Calculated properties

rhombohedral Dy$_3$K$_3$PaS$_8$ (R$\bar{3}$m, #166); r²SCAN+rVV10; sizes of spin moments without 4f moments (with spin-orbit coupling, Pa): 0.87 μB
monoclinic YPO$_4$·2H$_2$O (C2/c, #15); r²SCAN+rVV10; electron effective mass: 0.57 m_e
tetragonal tungsten phosphide (P4$_2$mc, #105); r²SCAN; density: 12.35 g/cm³; energy above competing phases: 11 meV/atom; cohesive energy: 6.09 eV/atom; states at Fermi level: 0.30 per eV per atom [experiment: WP (Pnma): density = 12.365 g/cm³ (X-ray)]
VFe6Ir2Ga3 (Imm2); r²SCAN+rVV10; largest atomic moment: 2.86 μB; magnetisation: 1.08 T; size of the spin polarisation at Fermi level: 23 %
4H-silicon carbide, Mg replacing Si next to a C self-interstitial; r²SCAN (remark: Mg_Si–C_i(+2) can rearrange into a lower defect; Mg_Si–C_i can rearrange into a lower defect); binding energy (positive if they attract) (Mg_Si(0) + C_i(+2) → Mg_Si–C_i(+2)): 2.26 eV
GeH2At2 (C2/m); r²SCAN+rVV10; quadrupole coupling size (H): 0.223 MHz; highest NQR line (H): 0.167 MHz; field gradient Vzz (At): 5.25 ×10²¹ V/m²; field gradient's asymmetry (At): 0.02
tetragonal Au$_2$CdLi$_2$Mg$_3$ (P$\bar{4}$m2, #115); r²SCAN; plasma frequency: 6.99 eV; rms Fermi velocity: 10.6 ×10⁵ m/s; resistivity times mean free path: 11.1 ×10⁻¹⁶ Ω m²; lowest plasma frequency: 6.60 eV; highest plasma frequency: 7.18 eV; resistivity times mean free path along best axis: 10.4 ×10⁻¹⁶ Ω m²
Pd8Ge2Si (C2/m); r²SCAN; magnetic moment: 0.00 μB/atom